Crystal; Symmetry; Case; Functional; Lowest empty surface level below the bottom of the conduction band [eV]; Directionally averaged tensile surface stress [N/m]
PbFe2(AsO4)2(OH)2; C2/m; (201) surface, ending in O over 2 O; r2SCAN+U; 0.33; 1.2
LiCuVO4; Imma; (121) surface, ending in O over half a plane of Li and 3 O; r2SCAN meta-GGA; 0.42; 2.2
BaF3; Pmmn; (010) surface, ending in F over BaF; r2SCAN meta-GGA; 0.40; 0.4
(1 0 -1)-oriented Y2Bi2O7 surface; P21; terminated by O over Bi; r2SCAN meta-GGA; 0.26; 1.7
KVO3; Pbcm; (100) surface, ending in K over O; r2SCAN meta-GGA; 0.30; -1.0
(1 1 0)-oriented SnGeS3 surface; P21/c; terminated by Sn over S; r2SCAN+rVV10; 0.43; 0.1
(0 1 0)-oriented VP2O7 surface; Fdd2; terminated by O over P; r2SCAN+U; 0.50; 0.8
(0001)-oriented Al2S3 surface; R-3c; terminated by Al over 3 S; r2SCAN meta-GGA; 0.46; 0.1
(1 0 0)-oriented Eu2GeB2O8 surface; Pbcn; terminated by O over B; r2SCAN meta-GGA; 0.17; 2.2
Sr2ZrO4; Pbam; (010) surface, ending in SrO over O; r2SCAN meta-GGA; 0.63; -0.2